monoclinic ZrO<sub>2</sub>, S hopping between interstitial positions, q = +2 by DFT-r2SCAN => ΔE<sub>m</sub> for migration in the (1 0 0) plane 2.39 eV, upper-bound estimate of the three-dimensional migration energy barrier 3.03 eV
SnO2, Cu migration by the interstitial mechanism, rutile, charge +1 by DFT-HSE06 (remark: In this method r2SCAN's two structures are level within 0.03 eV, so they probably aren't its own minimum and saddle, and its own barrier may be higher; this method missed its lab check) => diffusion barrier along [0 0 1] 0.00 eV
zincblende ZnTe, S hopping between interstitial positions, q = -2 by DFT-HSE06 (remark: this method missed its lab check) => energy barrier for migration in three dimensions 0.99 eV
rutile GeO<sub>2</sub>, V<sub>O</sub> migration, q = +2 by RPA+ on r2SCAN's orbitals (remark: not checked against measurements) => migration energy for a single jump over the second-shortest distance (2.68 Å) 1.71 eV
orthorhombic NiSi, He hopping between interstitial positions by DFT-r2SCAN => migration energy barrier along the [0 1 0] direction 0.88 eV, upper bound on the migration barrier in the (1 0 0) plane 1.03 eV, upper-bound estimate of the three-dimensional migration energy barrier 1.05 eV
monoclinic HfO<sub>2</sub>, Ca hopping between interstitial positions, q = +2 by DFT-r2SCAN => ΔE<sub>m</sub> for migration in the (-1 0 2) plane 2.33 eV, upper-bound estimate of the three-dimensional migration energy barrier 2.65 eV
ZnSe in F-43m, Na migration by the interstitial mechanism, zinc-blende, charge +1 by DFT-HSE06 => 3D migration energy barrier E<sub>m</sub> 0.94 eV
β-Ga<sub>2</sub>O<sub>3</sub>, C hopping between interstitial positions, q = 0 by DFT-HSE06 => migration energy barrier along the [0 1 0] direction 1.79 eV
Li1 Mo3 O10 Rb1 in Pnma, Li hopping between interstitial positions, ion charge: 1, path: the easiest by HSE06 on a learned potential's paths => migration energy ΔE<sub>m</sub> 0.50 eV
fluorite-type CaF<sub>2</sub>, N hopping between interstitial positions, q = +1, unpaired electrons: 2 by RPA+ on HSE06's orbitals (remark: this method missed its lab check) => energy barrier for migration in three dimensions 0.77 eV